Calculated properties

| compound | symmetry | system | theory | remark | result | observed |
|---|---|---|---|---|---|---|
| Ti0.5Lu0.5B2 | #191 | randomly substituted solid solution | r2SCAN meta-GGA | - | volume 10 Å³/atom | - |
| Y2AlTe | Cmcm | - | r2SCAN+rVV10 | - | calculated band gap 0.0 eV | - |
| chalcopyrite copper gallium ditelluride | - | -3% uniaxial strain along [110] | DD-PBE0 | - | calculated band gap 0.8 eV | unstrained CuGaTe2 (chalcopyrite, I-42d): band gap 1.23 eV |
| Yb2HfH8 | #44 | - | r2SCAN meta-GGA | - | nearest neighbours (Hf–H) 1.92 Å; nearest neighbours (Yb–H) 2.20 Å | - |
| Pnnm CaBr2(100) on P42/mbc PdSe(110) | - | - | r2SCAN+rVV10 with HSE06 band edges | - | valence offset (film less substrate) -1.81 eV; conduction offset (film less substrate) 3.16 eV | - |
| Tl3AgTe2 | #14 | - | r2SCAN+rVV10 | - | electrons per atom (filled shells, Tl 6s) 1.8; band centre from the valence band top (filled shells, Tl 6s) -5.02 eV; electrons per atom (filled shells, Tl 6p) 1.2; electrons per atom (filled shells, Ag 4d) 9.9; band centre from the valence band top (filled shells, Ag 4d) -3.98 eV; electrons per atom (filled shells, Te 5s) 1.8 | - |
| Sc2O2Te | #139 | n-type conduction | HSE06 with spin–orbit coupling | - | Seebeck coefficient at 600 K (doping 1e+18 per cm³) 123 μV/K; Seebeck coefficient at 600 K (doping 1e+19 per cm³) -398 μV/K; Seebeck coefficient at 600 K (doping 1e+20 per cm³) -254 μV/K; Seebeck coefficient at 600 K (doping 1e+21 per cm³) -71 μV/K | - |
| glassy GeO2 | - | N atom occupying an O site, mean over sites | HSE06 hybrid DFT | this method missed its lab check; a learned potential made the glass; only 2 of 6 sites gave a value | vertical level above valence band (charge +1 to 0) 2.76 eV; vertical level below conduction band (charge +1 to 0) 2.39 eV | - |
| BaSrZn | #107 | - | r2SCAN meta-GGA | - | resistivity times mean free path along worst axis 31.8 ×10⁻¹⁶ Ω m²; spin polarisation of current -1 % | - |
| ZnAlON | #26 | - | HSE06 hybrid DFT | - | calculated least direct gap 3.87 eV | - |
| SmCoGa5(100) surface | #123 | top layer SmCoGa2, then 3 Ga and, on the other side, top layer 3 Ga, then SmCoGa2 | r2SCAN meta-GGA | - | mean surface energy 1.28 J/m²; mean tensile surface stress averaged over directions 1.5 N/m | - |
| C11H14Cl3NO6 | #4 | - | r2SCAN+rVV10 shifted to the HSE06 gap | - | refractive index at long wavelengths 1.63; electronic permittivity 2.64; refractive index at 589 nm 1.64; birefringence at long wavelengths 0.053; birefringence at 589 nm 0.056; Abbe number 55 | - |
| ZrNiB4 | #65 | - | r2SCAN meta-GGA | - | bulk modulus 248 GPa | - |
| CaRuSb | #129 | - | r2SCAN meta-GGA | - | shear modulus 40.3 GPa; Young's modulus 102 GPa; Poisson ratio 0.27; density 6.34 g/cm³; hydrostatic bulk modulus 72.0 GPa; universal anisotropy index 1.0 | - |
| Ag3TaO4 | C2/c | neutral O vacancy, site 8f at 0.14 0.27 0.73, O-rich | r2SCAN meta-GGA | - | unrelaxed formation energy 4.24 eV; change of net moment 0.0 μB | - |
| La2Rh3IrGa4 | P-4m2 | - | r2SCAN meta-GGA | - | unscreened plasma energy of free electrons 3.72 eV; least unscreened plasma energy over polarisations 2.78 eV; lowest plasmon 13.43 eV; sunlight absorbed by an opaque piece 40 %; daylight through a 10 nm film 22 %; width of hyperbolic range 0.00 eV | - |
| AgIn2NiBiSb | #5 | at 4 GPa | MACE-MPA-0 (machine-learned potential) | - | lowest optical phonon at the zone centre (negative if imaginary) 24.79 cm⁻¹ | - |
| BiTe2 | #12 | - | r2SCAN+rVV10 | - | mean phonon frequency (Bi) 68 cm-1; mean phonon frequency (Te) 93 cm-1 | - |
| Mg3Ta2O8 | #15 | - | r2SCAN meta-GGA | - | highest mode slope 5.7 cm-1/GPa; highest mode Gruneisen parameter 0.73; least Gruneisen parameter of modes from 50 cm-1 -3.2; bulk modulus 106 GPa | - |
| Ba4Se2STe | #47 | - | r2SCAN50 | doubtful: it includes the strain energy of another functional's geometry | energy of mixing from Ba4Se3Te and Ba4S3Te in the Pmmm structure -5.023 meV/atom | - |
| tricalcium divanadate (Ca3V2O8) | #5 | - | DFT (PBEsol) | - | mean electron mass 2.30 m_e | - |
| LaMnO4 | I41/amd | - | r2SCAN+U | - | rms displacement at 298 K (La, c) 0.063 Å; rms displacement at 298 K (La, perpendicular to c) 0.094 Å; rms displacement at 298 K (Mn, c) 0.059 Å; rms displacement at 298 K (Mn, perpendicular to c) 0.092 Å; rms displacement at 298 K (O, c) 0.088 Å; rms displacement at 298 K (O, perpendicular to c) 0.121 Å | - |
| RbK4CuO2Se | #123 | - | MACE-MPA-0 (machine-learned potential) | without LO-TO splitting | top optical phonon 628 cm-1 | - |
| Rb2Ca2UO6 | #12 | - | r2SCAN shifted to the HSE06 gap with spin–orbit coupling | - | refractive index at long wavelengths 1.76; electronic permittivity 3.11; refractive index at 589 nm 1.79; birefringence at long wavelengths 0.080; birefringence at 589 nm 0.088; Abbe number 36 | - |